compound & theory & remark & vibrational thermal conductivity at 300 K [W/(m K)] \\
\hline
amorphous Zr54Ti21Fe18Ni7 & r2SCAN & a learned potential made the glass; this method failed its lab check & 0.64 \\
Co$_{69}$Nb$_{17}$W$_{14}$ metallic glass (at.%) & r2SCAN & a learned potential made the glass; this method failed its lab check & 0.70 \\
Fe$_{72}$Cu$_5$B$_{23}$ metallic glass (at.%) & r2SCAN & a learned potential made the glass; this method failed its lab check & 0.89 \\